Computed values

Crystal & Symmetry & Method & Result \\
\hline
Zr$_{3}$Pd$_{4}$Sb$_{4}$ & Pm, No. 6 & r2SCAN & 4d orbital population per Zr atom (occupied states) 3.1; occupied Zr 4d band center relative to the Fermi level -2.51 eV; 4d orbital population per Pd atom (occupied states) 9.3; occupied Pd 4d band center relative to the Fermi level -3.64 eV; 5s orbital population per Sb atom (occupied states) 1.5; occupied Sb 5s band center relative to the Fermi level -10.27 eV \\
PaRu$_{2}$Au & P4/mmm, No. 123 & r2SCAN & 6d orbital population per Pa atom (occupied states) 3.2; occupied Pa 6d band center relative to the Fermi level -3.27 eV; 5f orbital population per Pa atom (occupied states) 1.7; occupied Pa 5f band center relative to the Fermi level -1.71 eV; 4d orbital population per Ru atom (occupied states) 7.2; occupied Ru 4d band center relative to the Fermi level -2.12 eV \\
Nb2V4Co3C3 & C2/c & r2SCAN & 4d orbital population per Nb atom (occupied states) 4.2; occupied Nb 4d band center relative to the Fermi level -3.00 eV; 3d orbital population per V atom (occupied states) 3.9; occupied V 3d band center relative to the Fermi level -2.82 eV; 3d orbital population per Co atom (occupied states) 7.7; occupied Co 3d band center relative to the Fermi level -2.64 eV \\
La$_{2}$MgSb$_{2}$ & P4/mbm, No. 127 & r2SCAN+rVV10 & 5d orbital population per La atom (occupied states) 2.3; occupied La 5d band center relative to the Fermi level -2.33 eV; 4f orbital population per La atom (occupied states) 0.2; occupied La 4f band center relative to the Fermi level -1.75 eV; 5s orbital population per Sb atom (occupied states) 1.5; occupied Sb 5s band center relative to the Fermi level -9.35 eV \\
TaRu$_{3}$ & Imm2, No. 44 & r2SCAN & 5d orbital population per Ta atom (occupied states) 3.8; occupied Ta 5d band center relative to the Fermi level -2.98 eV; 4d orbital population per Ru atom (occupied states) 7.2; occupied Ru 4d band center relative to the Fermi level -2.83 eV \\
Rh$_{5}$IrZn$_{6}$ & Cmmm, No. 65 & r2SCAN & 4d orbital population per Rh atom (occupied states) 8.7; occupied Rh 4d band center relative to the Fermi level -1.92 eV; 5d orbital population per Ir atom (occupied states) 8.5; occupied Ir 5d band center relative to the Fermi level -2.18 eV; 3d orbital population per Zn atom (occupied states) 10; occupied Zn 3d band center relative to the Fermi level -6.70 eV \\
Au$_{5}$Sn$_{2}$Ge$_{2}$ & C2/m, No. 12 & r2SCAN & 4s orbital population per Ge atom (occupied states) 1.7; occupied Ge 4s band center relative to the Fermi level -8.53 eV; 4p orbital population per Ge atom (occupied states) 2.8; occupied Ge 4p band center relative to the Fermi level -3.85 eV \\
MgPd6Sn & P4/mmm & r2SCAN & 4d orbital population per Pd atom (occupied states) 9.4; occupied Pd 4d band center relative to the Fermi level -2.58 eV; 5s orbital population per Sn atom (occupied states) 1.4; occupied Sn 5s band center relative to the Fermi level -7.54 eV; 5p orbital population per Sn atom (occupied states) 2.4; occupied Sn 5p band center relative to the Fermi level -4.23 eV \\
FeNi6Pt2 & C2/m & r2SCAN & 3d orbital population per Fe atom (occupied states) 6.6; occupied Fe 3d band center relative to the Fermi level -3.58 eV; 3d orbital population per Ni atom (occupied states) 8.8; occupied Ni 3d band center relative to the Fermi level -2.21 eV; 5d orbital population per Pt atom (occupied states) 9.0; occupied Pt 5d band center relative to the Fermi level -3.89 eV \\
KMnCmWO6 & P21 & r2SCAN+U & number of electrons in occupied 5f states per curium atom 7.1; ε_5f − E$_{VBM}$ (Cm, occupied states) -1.52 eV; 5d orbital population per W atom (occupied states) 3.0; occupied W 5d band centre relative to the VBM -5.35 eV; 2p orbital population per O atom (occupied states) 5.0; occupied O 2p band centre relative to the VBM -3.45 eV \\
CuZnAuO$_{4}$ & Imma, No. 74 & r2SCAN+U & 3d orbital population per Cu atom (occupied states) 9.0; occupied Cu 3d band centre relative to the VBM -4.54 eV; 3d orbital population per Zn atom (occupied states) 9.9; occupied Zn 3d band centre relative to the VBM -5.12 eV; 5d orbital population per Au atom (occupied states) 8.7; occupied Au 5d band centre relative to the VBM -3.91 eV \\
Sr$_{3}$RhSb$_{3}$ & C2/m, No. 12 & r2SCAN+rVV10 & 4d orbital population per Rh atom (occupied states) 8.6; occupied Rh 4d band center relative to the Fermi level -2.22 eV; 5s orbital population per Sb atom (occupied states) 1.7; occupied Sb 5s band center relative to the Fermi level -9.12 eV; 5p orbital population per Sb atom (occupied states) 4.2; occupied Sb 5p band center relative to the Fermi level -2.27 eV \\